{"compound": "Li2NpZrO6", "space_group": "No. 146", "method": "r²SCAN", "energy above the convex hull [meV/atom]": 53, "cohesive energy (E_coh) [eV atom⁻¹]": 6.04, "mass density [g/cm³]": 6.23, "energy of formation including the spin-orbit interaction [eV atom⁻¹]": -3.045}
{"compound": "CrO3", "space_group": "No. 14", "method": "r2SCAN+rVV10", "bulk-to-shear modulus ratio": 1.74, "longitudinal sound velocity [km s⁻¹]": 2.73, "S-wave velocity V_S [km s⁻¹]": 1.55, "Debye velocity [km s⁻¹]": 1.73, "Debye temperature (Θ_D) [K]": 212, "minimum lattice contribution to the thermal conductivity [W/m-K]": 0.55}
{"compound": "LaSb2", "space_group": "Cmce", "method": "r2SCAN+rVV10", "nearest-neighbour Sb–Sb distance [Å]": 2.82, "minimum La–Sb interatomic distance [Å]": 3.20}
{"compound": "InGa2AlSe6", "space_group": "C2/c", "method": "r2SCAN+rVV10", "absolute value of eQV_zz/h at the gallium nucleus [MHz]": 10.2, "position of the highest-frequency peak in the gallium NQR spectrum [MHz]": 5.78, "principal component of the electric field gradient at the aluminum site [×10²¹ V/m²]": 0.73, "η of the EFG at Al": 1, "absolute value of eQV_zz/h at the aluminum nucleus [MHz]": 2.59, "position of the highest-frequency peak in the aluminum NQR spectrum [MHz]": 0.685}